1. TmPt$_7$Sn$_2$ [I4/mmm]: r2SCAN unit cell volume (20 atoms) 366.0 Å³
2. Ag$_4$Ni [C2/m]: HSE06 (remark: doubtful) unit cell volume 167.4 Å³, number of formula units Z 2
3. TlCrF$_4$ [P4/mmm]: r2SCAN unit cell volume 92.94 Å³, number of formula units Z 1
4. Cd$_4$BeTe$_5$ [Imm2]: PET-MAD-S 1.6 (machine-learned potential) volume of the unit cell 645.3 Å³, number of formula units Z 2
5. MnCo$_4$Ge$_6$ [I$\bar{4}$2m]: r2SCAN unit cell volume (22 atoms) 317.0 Å³
6. Ca$_2$MoN$_3$ [P$\bar{1}$]: HSE06 volume of the unit cell 180.5 Å³, number of formula units Z 2, volume per atom 15.04 Å³
7. Sr$_3$MnGe$_5$O$_{14}$ [P321]: PBE+U volume of the conventional unit cell (Z = 1) 322.2 Å³, volume per atom 14.01 Å³
8. TcNb₂B₂ [#127]: r2SCAN unit cell volume (10 atoms) 119.3 Å³
9. Mg$_4$In$_{15}$Ga [P4/mmm]: r2SCAN volume of the conventional unit cell 486.0 Å³, number of formula units Z 1
10. Li$_2$TaN$_2$F [Pmmn]: optB86b-vdW cell volume V 117.5 Å³, number of formula units Z 2, volume per atom 9.790 Å³
11. Ti$_2$FeCu$_3$Al$_2$ [Pn$\bar{3}$m]: r2SCAN conventional cell volume 212.2 Å³, number of formula units Z 2, volume per atom 13.26 Å³
12. UMo$_6$S$_8$ [R$\bar{3}$]: PET-OMat-S (machine-learned potential) unit cell volume (hexagonal axes, 45 atoms) 810.0 Å³
13. Zn$_2$CdHgS$_3$Se [Pm]: Stillinger-Weber (force field) unit-cell volume 185.0 Å³, number of formula units Z 1, volume per atom 23.12 Å³
14. BaScTe$_3$ [C2/m]: PBEsol cell volume V (20 atoms) 703.9 Å³, volume per atom 35.20 Å³
15. SrCaHf$_2$O$_6$ [Cmmm]: PBE+U unit cell volume 273.3 Å³, number of atoms in the cell 20
16. WO$_3$ [P6mm]: PBE unit cell volume 187.2 Å³, number of formula units Z 3
17. Na4MgTeO6 [C2]: r2SCAN cell volume V 274.1 Å³, number of formula units Z 2
18. LaOsBe$_{12}$ [Fm$\bar{3}$c]: r2SCAN+rVV10 cell volume V (Z = 8) 1244 Å³
19. Sn$_3$AsTeSe [P2$_1$/m]: r2SCAN+rVV10 conventional cell volume (12 atoms) 332.4 Å³
20. TiNb2Si6 [C222]: r2SCAN+SOC cell volume V (18 atoms) 258.7 Å³
21. SrAg$_2$PdCl$_6$ [P1]: r2SCAN+rVV10 unit cell volume 236.8 Å³, number of atoms in the cell 10, volume per atom 23.68 Å³
22. NbNi$_2$Cu [Pmmn]: r2SCAN unit cell volume 99.04 Å³, number of formula units Z 2
23. KNa$_2$AsO$_4$ [I$\bar{4}$2m]: PBEsol+D3(BJ) cell volume 228.8 Å³, number of atoms in the cell 16
24. TiGeO$_4$ [P$\bar{4}$2$_1$m]: r2SCAN unit cell volume (Z = 2) 118.4 Å³, volume per atom 9.867 Å³